{"formula": "Ba9Ge4O", "sg": "I4/m, no. 87", "case": "(100) surface plane, terminated by Ge over Ba and, on the other side, terminated by BaO over Ge", "xc": "r²SCAN", "average surface energy [J m⁻²]": 0.56, "mean surface stress (f_xx + f_yy)/2 (tension positive) [N/m]": 0.4}